Computed values

Co-Cu-Al compound CoCu$_{2}$Al$_{4}$ [Cm], (010) slab, thickness t = 4.1 Å
functional: PBEsol
E$_{surf}$: 1.7 J/m^2

(011) Sr$_{2}$SiS$_{4}$ surface [P2$_{1}$/m]
functional: r2SCAN+rVV10
E$_{surf}$: 0.5 J/m^2

Na7Ca2Pd [P4/nmm], (111) surface
functional: r2SCAN
E$_{surf}$: 0.3 J/m^2

BaAg2SiTe4 [I222], (001) surface
functional: r2SCAN
remark: perhaps lowered by a distortion
E$_{surf}$: 0.3 J/m^2

CrSnO$_{4}$ (chromium tin oxide) [I$\bar{4}$m2], (100) slab, thickness t = 5.7 Å
functional: BEEF-vdW
remark: doubtful: it includes the strain energy of another functional's geometry
E$_{surf}$: 0.7 J/m^2

Cu2Si [Immm], (001) surface, ending in Cu over Si
functional: r2SCAN
E$_{surf}$: 1.4 J/m^2

MgHgSe$_{2}$ (magnesium mercury selenide) [I$\bar{4}$2d], (100) slab
functional: r2SCAN
E$_{surf}$: 0.4 J/m^2

Y$_{4}$InAlSi$_{4}$ (yttrium indium aluminum silicide) [P4/m], (100) slab
functional: r2SCAN
E$_{surf}$: 1.0 J/m^2

UO$_{3}$ (uranium oxide) [P2$_{1}$2$_{1}$2$_{1}$], (100) slab
functional: r2SCAN
E$_{surf}$: 0.7 J/m^2

ScZrFe4 [F-43m], (211) surface
functional: r2SCAN
E$_{surf}$: 2.3 J/m^2

Ti-Pt-Zn compound TiPtZn$_{2}$ [F$\bar{4}$3m], (211) slab
functional: r2SCAN
E$_{surf}$: 1.7 J/m^2

Pt-Ag-Zn compound Pt$_{3}$AgZn$_{2}$ [P4/mmm], (100) slab, half a layer of Pt termination above AgZn$_{2}$
functional: r2SCAN
E$_{surf}$: 1.6 J/m^2

LiMn3O6 [Cm], (101) surface
functional: r2SCAN
remark: may be polar
E$_{surf}$: 0.9 J/m^2

(100) Cd$_{31}$GeSe$_{24}$S$_{8}$ surface [Cm]
functional: r2SCAN
E$_{surf}$: 0.3 J/m^2

ZrCu$_{2}$P$_{2}$ (zirconium copper phosphide) [P$\bar{3}$m1], (10$\bar{1}$1) slab, Cu termination above P
functional: r2SCAN
E$_{surf}$: 0.8 J/m^2

(101) Zn$_{2}$SiSe$_{4}$ surface [I$\bar{4}$2m]
functional: r2SCAN
E$_{surf}$: 0.3 J/m^2

(11$\bar{2}$6) ZnAs$_{2}$Cl$_{2}$ surface [R$\bar{3}$m]
functional: r2SCAN+rVV10
E$_{surf}$: 0.5 J/m^2

Mg2V2O7 [C2/m], (132) surface
functional: r2SCAN
E$_{surf}$: 0.8 J/m^2

Fe-Co compound Fe$_{3}$Co$_{7}$ [C2/m], (010) slab
functional: r2SCAN+rVV10
E$_{surf}$: 2.9 J/m^2

(100) AuSe$_{4}$S$_{2}$Br$_{2}$ surface [P$\bar{1}$]
functional: r2SCAN+rVV10
E$_{surf}$: 0.2 J/m^2

Mn3Co [Fm-3m], (110) surface, 6.0 Å film
functional: HSE06
remark: doubtful: it includes the strain energy of another functional's geometry
E$_{surf}$: 1.3 J/m^2

Ba$_{2}$InIrO$_{6}$ (barium indium iridium oxide) [C2/m], (100) slab, BaO (out of Ba$_{2}$InIrO) termination above 2 O, BaInIr (out of Ba$_{2}$InIrO) and O
functional: r2SCAN
E$_{surf}$: 1.0 J/m^2

(40$\bar{1}$) Sb$_{2}$TeSe$_{2}$ surface [C2/m]
functional: r2SCAN+rVV10
remark: perhaps lowered by a distortion
E$_{surf}$: 0.3 J/m^2

CaMnF$_{6}$ (calcium manganese fluoride) [C2/m], (010) slab, thickness t = 8.6 Å
functional: SevenNet-l3i5 (machine-learned potential)
E$_{surf}$: 0.6 J/m^2

Mn3RhAs4 [P2/m], (001) surface
functional: r2SCAN
E$_{surf}$: 0.9 J/m^2

(110) Os$_{2}$GeSi surface [P2$_{1}$]
functional: r2SCAN
remark: may be polar
E$_{surf}$: 2.1 J/m^2

UNF3 [R-3c], (10-14) surface
functional: r2SCAN+rVV10
E$_{surf}$: 0.7 J/m^2

Hf-Ru-Ir-Ga compound HfRuIrGa [F$\bar{4}$3m], (100) slab, half a layer of RuIr termination above HfGa
functional: r2SCAN
E$_{surf}$: 2.7 J/m^2

BaLa2Co2ThO8 [P4/mmm], (001) surface
functional: r2SCAN
E$_{surf}$: 0.9 J/m^2

Fe2CoAl [Immm], (011) surface
functional: r2SCAN
E$_{surf}$: 2.5 J/m^2

(001) C$_{12}$H$_{12}$BN$_{8}$Tl surface [P$\bar{1}$], H (out of NH) termination above half a layer of C$_{2}$H$_{2}$, C, H, N (out of NH) and Tl
functional: r2SCAN+rVV10
E$_{surf}$: 0.1 J/m^2

Ba-Zn compound Ba$_{2}$Zn [I4/mmm], (001) slab, Ba termination above Zn
functional: r2SCAN+rVV10
E$_{surf}$: 0.3 J/m^2